At the rev-vdW-DF2 level, SbNSe (space group P2₁/c, #14) (under biaxial strain of -1% in the (001) plane) shows a unit-cell parameter a of 8.614 Å, a unit cell dimension b of 4.665 Å, a lattice parameter c of 9.225 Å, a volumetric mass density of 3.888 g/cm^3, an avg. NN distance r_NN of 2.094 Å and a smallest first-neighbour distance of nitrogen of 1.112 Å.

At the r2SCAN+rVV10 level, Ba₂HfTe₂S₂ (space group I4/mmm, #139) (T/K = 600) shows a median velocity of phonons carrying heat along the best-conducting direction of 1.7 km s⁻¹ and a median relaxation time of heat-carrying phonons along the highest-κ direction of 4.7 ps.

According to r2SCAN+rVV10, La3Te2S2 (space group C2/m) has an E_f of -2.12 eV/atom.

At the r2SCAN+rVV10 level, FrCmTe₄ (space group P4/nbm, #125) shows a number of electrons in occupied 6d states per curium atom of 2.1, a number of electrons in occupied 5f states per curium atom of 7.1, an occupied Cm 5f band center relative to the VBM of -3.78 eV, an occupation n_5s per Te atom of 1.8, a normalized first moment of the occupied Te 5s projected density of states about the VBM of -11.26 eV and an occupation n_5p per Te atom of 4.4.

At the r2SCAN+U level, BiCo₂BP₂O₁₀ (space group P2₁/m, #11) (remark: without LO-TO splitting) shows an ω_max(Γ) of 1164 cm⁻¹.

According to r2SCAN+U, Ba₂CoNbO₆ (space group I4/mmm, #139) has an rms displacement of Ba along c at 298 K of 0.073 Å, an rms thermal displacement of Ba atoms normal to the c axis at 298 K of 0.074 Å, an rms displacement of Co along c at 298 K of 0.063 Å, an rms thermal displacement of Co atoms normal to the c axis at 298 K of 0.074 Å, an rms displacement of Nb along c at 298 K of 0.070 Å and an rms thermal displacement of Nb atoms normal to the c axis at 298 K of 0.055 Å.

At the r2SCAN meta-GGA level, La₄Ti₅O₂S₁₂ (space group Amm2, #38) shows an effective mass of holes in the a direction of 1.6 m0, a hole mass along the b-axis of 2.5 m0 and a hole effective mass along c of 2.7 m0.

According to r2SCAN meta-GGA, CoRh5 (space group P4/mmm) has a mean atoms-in-molecules (AIM) charge on Co of 0.38 e and a mean atoms-in-molecules (AIM) charge on Rh of -0.08 e.

According to r2SCAN+rVV10, a-Si₄₁H₃₈N₂₁ (ρ = 2.170 g/cm³) (remark: a learned potential made the glass; this method failed its lab check; its conductivities tend to be low) has a thermal conductivity (Allen-Feldman, 100 K) of 0.325 W/m-K, a thermal conductivity (Allen-Feldman, 150 K) of 0.447 W/m-K, a thermal conductivity (Allen-Feldman, 200 K) of 0.531 W/m-K, a thermal conductivity (Allen-Feldman, 250 K) of 0.593 W/m-K, a thermal conductivity (Allen-Feldman, 400 K) of 0.701 W/m-K and a thermal conductivity (Allen-Feldman, 500 K) of 0.738 W/m-K.

At the r2SCAN meta-GGA level, BaY₄Ag₅ (space group P4/mmm, #123) shows a plasma frequency of 4.03 eV, an rms electron group velocity at E_F of 4.70 ×10⁵ m/s, a ρλ of 15.1 ×10⁻¹⁶ Ω m², an ω_p,min of 2.65 eV, a largest principal value of ω_p of 4.56 eV and a resistivity–mean free path product along the best axis of 12.2 ×10⁻¹⁶ Ω m².

According to DFT (PBEsol), Sr₄Ca₄Mg₃Ag (space group P1, #1) (pressurized to 1 GPa) (remark: doubtful: the cells may differ in a second way, such as a distortion that only some of them made, so their differences needn't come from the stated change) has a DOS near E_F (about ±0.4 eV) of 0.966 states/eV per atom.

According to r2SCAN with HSE06 band edges, a zirconium electrode on hafnium silicate (remark: a learned potential made the glass; doubtful) has a p-type Schottky barrier of 4.78 eV.

At the r2SCAN meta-GGA level, iridium in contact with zinc telluride (110) shows an interfacial energy per unit area (γ_int) of 1.45 J m⁻².

At the HSE06 hybrid DFT level, SrPb₂Te₃ (space group P-3m1, #164) (with the lattice vectors of SrCa₂Te₃) shows a theoretical minimum vertical band gap of 1.656 eV and a median ħω of optical transitions of 3.439 eV.

At the r2SCAN meta-GGA level, Cr2Co (space group Fd-3m) shows an E_f of 0.57 eV/atom.

At the r2SCAN meta-GGA level, NiGaGe (space group F-43m, #216) shows an occupation n_3d per Ni atom of 8.9, a centroid of the occupied Ni 3d PDOS (E_F = 0) of -2.43 eV, an occupation n_4s per Ga atom of 1.2, a centroid of the occupied Ga 4s PDOS (E_F = 0) of -6.88 eV, an occupation n_4p per Ga atom of 2.1 and a centroid of the occupied Ga 4p PDOS (E_F = 0) of -4.49 eV.